Computed values

AgBr$_3$Cl$_3$Cs$_2$Cu in Fmm2; PBEsol; unit-cell volume: 1135 Å³; number of atoms in the cell: 40
ordered Hg$_{0.25}$Mg$_{0.625}$Zn$_{0.125}$S$_{0.5}$Te$_{0.5}$ in P1; MACE-MPA-0+D3(BJ) (machine-learned potential); unit-cell volume (16 atoms): 441.2 Å³
Mg$_3$Se$_4$Te$_2$Zn$_3$ in P3m1; r²SCANh; unit-cell volume (Z = 1): 317.1 Å³
1T-TiSe2 in P-3m1; optB88-vdW; unit-cell volume (Z = 1): 66.42 Å³
W2RuC in P-6m2; r²SCAN; unit-cell volume (8 atoms): 101.2 Å³
TaMo2CuAl7 in Cm; PBEsol; unit-cell volume: 327.6 Å³; number of formula units Z: 2
TiNiAl$_6$ intermetallic in C2; PBEsol; unit-cell volume (Z = 6): 707.4 Å³
yttrium iron cobalt oxide (YFe$_4$Co$_3$O$_{12}$) in Im$\bar{3}$; PBE+U; unit-cell volume: 414.4 Å³; number of formula units Z: 2; volume per atom: 10.36 Å³